First-principles data

Within r2SCAN+rVV10, rhombohedral ILa$_{4}$Rh$_{2}$ [#166] is found to have a nearest-neighbour La–Rh distance of 2.85 Å and a nearest-neighbour La–I distance of 3.53 Å. A (111) slab of cubic NNi$_{8}$ [#225] (N termination above 4 Ni and, on the other side, 4 Ni termination above 4 Ni) was studied in r²SCAN, where its mean surface excess energy per unit area equals 1.92 J/m^2 and its mean tensile surface stress τ (in-plane average) equals 3.2 N/m. Fe4Pt5Ga [P4/mmm] was studied in r²SCAN, where its electric field gradient V$_{zz}$ at Ga equals -4.30 ×10²¹ V/m², its η$_{Q}$(Ga) equals 0.00, its modulus of the gallium nuclear quadrupole coupling e²Qq/h equals 17.8 MHz and its frequency of the uppermost Ga NQR line equals 8.88 MHz. Within PBEsol, orthorhombic O$_{4}$VW [#44] is found to have a speed of sound (longitudinal, polycrystalline) of 5.585 km/s, an isotropic aggregate V$_{S}$ of 2.284 km/s and a θ$_{D}$ from elastic constants of 298.2 K. When Co on C (graphite) is measured, the work of adhesion is 3.2 J/m² (1773 K, liquid metal, contact angle). Within r2SCAN+rVV10, Co(0001) deposited on C(001) (diamond structure) (remark: this method failed its lab check) is found to have an ideal work of separation of 3.70 J/m^2, a metal–substrate work of adhesion W$_{a}$ (not exceeding 2σ_metal) of 3.70 J/m^2 and a contact angle of 63 degrees. monoclinic C$_{6}$Ta$_{5}$Ti [#12] was studied in r²SCAN, where its bare intraband plasma frequency ħω_p equals 7.20 eV, its unscreened plasma energy (minimum over polarisation directions) equals 6.99 eV, its lowest plasmon energy equals 23.97 eV, its LSPR quality factor −ε′/ε″ (λ = 633 nm) equals 0.63, its solar absorptance α$_{s}$ (opaque) equals 36 % and its T$_{vis}$ of a 10 nm film equals 49 %. cubic Ag$_{32}$Sc$_{31}$Zr [#229] was studied in PBEsol, where its rigidity modulus equals 33 GPa and its Young modulus equals 88 GPa. tetragonal Co$_{2}$CrS$_{4}$ [#111] was studied in HSE06 (remark: doubtful: it includes the strain energy of another functional's geometry), where its E$_{form}$ equals -0.47 eV/atom.